When ScAl5N6 (space group P31m) is calculated with HSE06, the cell volume (12 atoms) is 131.3 Å³.
When ScAg5 (space group C2/m) is calculated with r2SCAN, the cell volume is 213.1 Å³ and the number of atoms in the cell is 12.
We ran r2SCAN+rVV10 on Tl3TaS4 (space group I-43m, #217) and found that its cell volume (Z = 2) is 448.0 Å³.
We ran PET-OMat-S (machine-learned potential) on InGa2AsSb2 (space group Cm) and found that its cell volume is 357.7 Å³ and its number of formula units Z is 2.
When Nb48FeSi15 (space group P1, #1) is calculated with r2SCAN, the cell volume is 1088 Å³ and the number of atoms in the cell is 64.
When ZrNb2Al4 (space group I4/mmm, #139) is calculated with PBEsol, the cell volume is 242.1 Å³, the number of formula units Z is 2 and the volume per atom is 17.30 Å³.
When C15 LaMg2 is calculated with SevenNet-0 (machine-learned potential), the cell volume (Z = 8) is 677.6 Å³.
We ran r2SCAN+D3(BJ) on Zr2TaSe4STe (space group Cm, #8) and found that its cell volume is 448.7 Å³, its number of formula units Z is 2 and its volume per atom is 24.93 Å³.
When Ti2SnS4Te2 (space group Cm, #8) is calculated with rVV10, the cell volume is 450.8 Å³ and the number of formula units Z is 2.
When Ta5Pd (space group C2/m, #12) is calculated with r2SCAN, the cell volume (12 atoms) is 209.8 Å³ and the volume per atom is 17.49 Å³.
We ran PBEsol on WGe2 (space group P6222) and found that its cell volume is 134.4 Å³ and its number of formula units Z is 3.
When Mn2HgS2Te (space group Imm2) is calculated with MACE-MPA-0 (machine-learned potential) (remark: not the ground state), the cell volume (12 atoms) is 320.3 Å³.
When Mg7Li (space group P-6m2, #187) is calculated with LAK, the cell volume (Z = 1) is 175.2 Å³ and the volume per atom is 21.89 Å³.
We ran PBEsol on MgRuNi2C (space group P4/mmm, #123) and found that its cell volume (Z = 1) is 57.04 Å³.
We ran PET-OMAD-S (machine-learned potential) on Na3LiCl4 (space group Pm-3m, #221) and found that its cell volume is 166.4 Å³, its number of formula units Z is 1 and its volume per atom is 20.80 Å³.
We ran vdW-DF3-opt2 on pyrite-type platinum diarsenide and found that its cell volume is 219.1 Å³ and its number of formula units Z is 4.
When Ti3C (space group R-3c, #167) is calculated with SevenNet-0 (machine-learned potential), the cell volume (hexagonal axes) is 342.2 Å³ and the number of formula units Z is 6.
We ran Tersoff (force field) on Ge3Si2 (space group R-3m) and found that its cell volume (hexagonal axes, 30 atoms) is 646.0 Å³ and its volume per atom is 21.53 Å³.
When KHI2 (space group C2/c, #15) is calculated with r2SCAN, the cell volume (Z = 4) is 632.9 Å³.
When YbTa2Te4 (space group Pmm2, #25) is calculated with r2SCAN+rVV10, the cell volume (Z = 1) is 192.6 Å³.
We ran MACE-MPA-0 (machine-learned potential) on cubic palladium diselenide and found that its cell volume (12 atoms) is 245.0 Å³.
When K3InNb2O8 (space group P-3m1, #164) is calculated with MACE-MPA-0 (machine-learned potential), the cell volume is 248.1 Å³, the number of atoms in the cell is 14 and the volume per atom is 17.72 Å³.
We ran PBEsol on RbCdAsBr3Cl3 (space group P1, #1) and found that its cell volume is 295.5 Å³ and its number of atoms in the cell is 9.
When NbS (space group P-6m2) is calculated with HSE06, the cell volume is 30.51 Å³ and the number of formula units Z is 1.